{"compound": "Cd4Te3S", "space_group": "P-43m", "method": "SevenNet-l3i5 (machine-learned potential)", "cell volume [Å³]": 269.8, "number of formula units Z": 1}
{"compound": "HfTi2MoN4", "space_group": "P2/m", "method": "SOGGA", "cell volume [Å³]": 158.6, "number of atoms in the cell": 16}
{"compound": "SbGaSe2Te", "space_group": "Cm", "method": "PBE+D3(BJ)", "cell volume [Å³]": 506.5, "number of formula units Z": 4, "volume per atom [Å³]": 25.33}
{"compound": "ScHfCo2Si2", "space_group": "Pmn21", "method": "r²SCAN", "cell volume [Å³]": 173.8, "number of atoms in the cell": 12, "volume per atom [Å³]": 14.48}
{"compound": "YBiSnTe4", "space_group": "P2_1/m", "method": "r²SCAN+rVV10", "cell volume (14 atoms) [Å³]": 499.4, "volume per atom [Å³]": 35.67}
{"compound": "3R-NbSe2", "space_group": "R3m", "method": "r²SCAN+rVV10", "cell volume (hexagonal axes) [Å³]": 202.0, "number of formula units Z": 3}
{"compound": "Nd2InTe", "space_group": "R-3m", "method": "r²SCAN+rVV10", "cell volume (hexagonal axes) [Å³]": 383.5, "number of formula units Z": 3, "volume per atom [Å³]": 31.96}
{"compound": "Y3RuGa3Ge2", "space_group": "P-62m", "method": "optB88-vdW", "cell volume (Z = 1) [Å³]": 182.1}